When ZrRu3B (Pm-3m) is calculated with linear response in r2SCAN, the electron-phonon coupling λ is 0.23.
We ran linear response in r2SCAN on Mo₃C₂ (molybdenum carbide) (Fddd) and found that its electron-phonon coupling λ is 1.15.
When Ti₃NbN₄ (titanium niobium nitride) (R3m) is calculated with linear response in r2SCAN, the electron-phonon coupling λ is 0.53.
When BaCd₄Ge₂ (barium cadmium germanide) (P4₂/mnm) is calculated with linear response in PBEsol, the electron-phonon coupling λ is 0.70.
We ran linear response in r2SCAN on Pb₂Pr₄Cl₃ (lead praseodymium chloride) (P-3m1) and found that its electron-phonon coupling λ is 0.52.